[the Bethe-Salpeter equation for an X-ray absorption spectrum (on r²SCAN's bands)] Sm₃GaO₆ (Cmc2₁) (remark: at one of O's 4 sites): cross-section at the first peak of the O K edge by the Bethe-Salpeter equation = 1.76 Mb